| Compound | Symmetry | Functional | Result |
|---|---|---|---|
| Hf₆Sn₂Si | P6̄2m, no. 189 | r2SCAN | free-carrier plasma energy without interband screening 2.91 eV; lowest principal unscreened plasma frequency 1.84 eV; lowest-energy plasmon 17.25 eV; α_s (opaque sample) 46 %; luminous transmittance of a 10 nm thick film 22 %; width of the hyperbolic frequency range 0.00 eV |
| Ni₅Zn₂GaB₂ | P4/mbm, no. 127 | r2SCAN | free-carrier plasma energy without interband screening 3.91 eV; lowest principal unscreened plasma frequency 3.15 eV; lowest-energy plasmon 15.55 eV; plasmonic FOM (−Re ε/Im ε) at 633 nm 0.40; α_s (opaque sample) 39 %; luminous transmittance of a 10 nm thick film 33 % |
| Sr₂FeZrO₆ | Fm3̄m, no. 225 | r2SCAN+U | free-carrier plasma energy without interband screening 2.63 eV; lowest-energy plasmon 1.40 eV; transparency bandwidth above the plasmon resonance 0.35 eV; α_s (opaque sample) 69 %; luminous transmittance of a 10 nm thick film 91 %; mean imaginary dielectric constant ε₂ due to interband transitions at wavelengths of 800 to 2500 nm 4.7 |
| TiNiRhSn | F4̄3m, no. 216 | r2SCAN | free-carrier plasma energy without interband screening 3.24 eV; lowest-energy plasmon 14.59 eV; α_s (opaque sample) 49 %; luminous transmittance of a 10 nm thick film 23 %; mean imaginary dielectric constant ε₂ due to interband transitions at wavelengths of 800 to 2500 nm 26 |
| PtAu₅Zn₆ | Immm, no. 71 | r2SCAN | free-carrier plasma energy without interband screening 8.35 eV; lowest principal unscreened plasma frequency 7.90 eV; plasmonic FOM (−Re ε/Im ε) at 633 nm 2.4; α_s (opaque sample) 19 %; luminous transmittance of a 10 nm thick film 42 %; width of the hyperbolic frequency range 0.00 eV |
| ι-Ce₇O₁₂ | - | r2SCAN+U | free-carrier plasma energy without interband screening 0.23 eV; lowest-energy plasmon 0.28 eV; interband absorption onset energy 3.40 eV; transparency bandwidth above the plasmon resonance 3.11 eV; α_s (opaque sample) 85 %; luminous transmittance of a 10 nm thick film 94 % |
| Pa₂MgIr₂ | P4/mbm, no. 127 | r2SCAN | free-carrier plasma energy without interband screening 2.62 eV; lowest principal unscreened plasma frequency 2.44 eV; lowest-energy plasmon 16.02 eV; α_s (opaque sample) 41 %; luminous transmittance of a 10 nm thick film 19 %; width of the hyperbolic frequency range 0.00 eV |
| Hf₃TaC₂As₂ | P3m1, no. 156 | r2SCAN | free-carrier plasma energy without interband screening 3.63 eV; lowest principal unscreened plasma frequency 2.86 eV; lowest-energy plasmon 20.52 eV; α_s (opaque sample) 49 %; luminous transmittance of a 10 nm thick film 31 %; width of the hyperbolic frequency range 0.00 eV |
| SrRuZnGa₂ | P4/mmm, no. 123 | r2SCAN | free-carrier plasma energy without interband screening 3.07 eV; lowest principal unscreened plasma frequency 2.94 eV; lowest-energy plasmon 0.81 eV; transparency bandwidth above the plasmon resonance 0.14 eV; α_s (opaque sample) 62 %; luminous transmittance of a 10 nm thick film 34 % |
| Au₂Bi₃ | C2/c, no. 15 | r2SCAN+rVV10 | free-carrier plasma energy without interband screening 4.78 eV; lowest principal unscreened plasma frequency 4.39 eV; lowest-energy plasmon 10.67 eV; plasmonic FOM (−Re ε/Im ε) at 633 nm 1.1; α_s (opaque sample) 24 %; luminous transmittance of a 10 nm thick film 21 % |
| CaTaRu₂ | P4/mmm, no. 123 | r2SCAN | free-carrier plasma energy without interband screening 5.29 eV; lowest principal unscreened plasma frequency 4.69 eV; lowest-energy plasmon 12.00 eV; α_s (opaque sample) 44 %; luminous transmittance of a 10 nm thick film 25 %; width of the hyperbolic frequency range 0.00 eV |
| PtCu₆Ag | P4/mmm, no. 123 | r2SCAN | free-carrier plasma energy without interband screening 6.24 eV; plasmonic FOM (−Re ε/Im ε) at 633 nm 0.93; α_s (opaque sample) 27 %; luminous transmittance of a 10 nm thick film 32 %; width of the hyperbolic frequency range 0.00 eV; mean imaginary dielectric constant ε₂ due to interband transitions at wavelengths of 800 to 2500 nm 44 |
| La₂Zn₄Ga₃Si | P4̄m2, no. 115 | r2SCAN | free-carrier plasma energy without interband screening 3.86 eV; lowest principal unscreened plasma frequency 3.21 eV; lowest-energy plasmon 13.40 eV; α_s (opaque sample) 38 %; luminous transmittance of a 10 nm thick film 17 %; width of the hyperbolic frequency range 0.00 eV |
| Y2InSi2 | Pbam | r2SCAN | free-carrier plasma energy without interband screening 3.01 eV; lowest principal unscreened plasma frequency 2.77 eV; lowest-energy plasmon 14.52 eV; α_s (opaque sample) 44 %; luminous transmittance of a 10 nm thick film 20 %; width of the hyperbolic frequency range 0.00 eV |
| ZrNb2Ru3 | Cmmm | r2SCAN | free-carrier plasma energy without interband screening 4.96 eV; lowest principal unscreened plasma frequency 3.78 eV; lowest-energy plasmon 11.36 eV; α_s (opaque sample) 40 %; luminous transmittance of a 10 nm thick film 15 %; width of the hyperbolic frequency range 0.00 eV |
| YMg₆Ag₆ | Immm, no. 71 | r2SCAN | free-carrier plasma energy without interband screening 4.75 eV; lowest principal unscreened plasma frequency 4.56 eV; lowest-energy plasmon 8.85 eV; plasmonic FOM (−Re ε/Im ε) at 633 nm 2.0; α_s (opaque sample) 21 %; luminous transmittance of a 10 nm thick film 42 % |
| MnNi₅As | P4/mmm, no. 123 | r2SCAN | free-carrier plasma energy without interband screening 4.32 eV; lowest principal unscreened plasma frequency 4.05 eV; lowest-energy plasmon 13.20 eV; plasmonic FOM (−Re ε/Im ε) at 633 nm 0.22; α_s (opaque sample) 37 %; luminous transmittance of a 10 nm thick film 20 % |
| Sc₄Co₃Au | P4/mmm, no. 123 | r2SCAN | free-carrier plasma energy without interband screening 4.54 eV; lowest-energy plasmon 13.09 eV; α_s (opaque sample) 50 %; luminous transmittance of a 10 nm thick film 31 %; width of the hyperbolic frequency range 0.00 eV; mean imaginary dielectric constant ε₂ due to interband transitions at wavelengths of 800 to 2500 nm 15 |
| BaSr₄Mg₅ | P4/mmm, no. 123 | r2SCAN | free-carrier plasma energy without interband screening 3.93 eV; lowest principal unscreened plasma frequency 3.52 eV; lowest-energy plasmon 8.02 eV; plasmonic FOM (−Re ε/Im ε) at 633 nm 0.30; α_s (opaque sample) 36 %; luminous transmittance of a 10 nm thick film 37 % |
| V₅Cr₄Rh | P4/mmm, no. 123 | r2SCAN | free-carrier plasma energy without interband screening 4.06 eV; lowest principal unscreened plasma frequency 3.15 eV; lowest-energy plasmon 10.42 eV; α_s (opaque sample) 40 %; luminous transmittance of a 10 nm thick film 13 %; width of the hyperbolic frequency range 0.00 eV |
| Pd₃CuZn₁₂ | P4/mmm, no. 123 | r2SCAN | free-carrier plasma energy without interband screening 8.10 eV; lowest principal unscreened plasma frequency 7.71 eV; lowest-energy plasmon 13.46 eV; plasmonic FOM (−Re ε/Im ε) at 633 nm 0.91; α_s (opaque sample) 21 %; luminous transmittance of a 10 nm thick film 30 % |
| ScCu₂P₂ | P3̄m1, no. 164 | r2SCAN | free-carrier plasma energy without interband screening 5.00 eV; lowest principal unscreened plasma frequency 4.87 eV; lowest-energy plasmon 18.34 eV; α_s (opaque sample) 52 %; luminous transmittance of a 10 nm thick film 44 %; width of the hyperbolic frequency range 0.00 eV |
| TiTa₅W₂ | I4/mmm, no. 139 | r2SCAN | free-carrier plasma energy without interband screening 6.05 eV; lowest principal unscreened plasma frequency 4.99 eV; lowest-energy plasmon 22.27 eV; plasmonic FOM (−Re ε/Im ε) at 633 nm 0.07; α_s (opaque sample) 37 %; luminous transmittance of a 10 nm thick film 30 % |
| Ca2NiCuAs2 | P-6m2 | r2SCAN | free-carrier plasma energy without interband screening 3.57 eV; lowest principal unscreened plasma frequency 0.64 eV; lowest-energy plasmon 14.15 eV; α_s (opaque sample) 58 %; luminous transmittance of a 10 nm thick film 46 %; width of the hyperbolic frequency range 0.33 eV |